WC run on Cu3InC (Pm-3m) finished: unit cell volume (5 atoms) = 63.66 Å³
HSE06 run on Li4BN5 (Cmmm) finished: unit cell volume (20 atoms) = 249.4 Å³, volume per atom = 12.47 Å³
r2SCAN+SOC run on Ru3Ta2Ti (P4/mmm) finished: unit cell volume (6 atoms) = 91.54 Å³, volume per atom = 15.26 Å³
r²SCAN run on Ir4VNbSc2Sb4 (I-4) finished: unit cell volume = 478.1 Å³, number of atoms in the cell = 24, volume per atom = 19.92 Å³
PBE run on CuPt-ordered AlInP2 finished: unit cell volume (hexagonal axes) = 282.2 Å³, number of atoms in the cell = 12
LDA run on GaInZn3O6 (R3m) finished: unit cell volume (hexagonal axes) = 378.3 Å³, number of atoms in the cell = 33, volume per atom = 11.46 Å³
SevenNet-l3i5 (machine-learned potential) run on AlScN2 (P-4m2) finished: unit cell volume (4 atoms) = 50.02 Å³
r²SCAN run on V4W4Sn (Imm2) finished: unit cell volume (Z = 2) = 275.7 Å³
r2SCAN+rVV10 run on W3TlTe3 (P63/m) finished: unit cell volume = 364.8 Å³, number of formula units Z = 2
r²SCAN run on Ni2BaB2 (I4/mmm) finished: unit cell volume = 151.2 Å³, number of formula units Z = 2
HSE06 run on Hg2SeTe (R3m) finished: unit cell volume (hexagonal axes) = 776.8 Å³, number of atoms in the cell = 24
r²SCAN run on MgP2 (Pna21) finished: unit cell volume = 277.3 Å³, number of atoms in the cell = 12
r²SCAN run on Mg2GeSiN4 (Pc) finished: unit cell volume = 178.4 Å³, number of formula units Z = 2, volume per atom = 11.15 Å³
r²SCAN run on elpasolite CuNaRb2F6 finished: unit cell volume = 581.7 Å³, number of atoms in the cell = 40
optB86b-vdW run on InSmBa2Se5 (Cmc21) finished: unit cell volume (Z = 4) = 1077 Å³, volume per atom = 29.93 Å³
r²SCAN run on La2PdSi (Amm2) finished: unit cell volume (8 atoms) = 210.5 Å³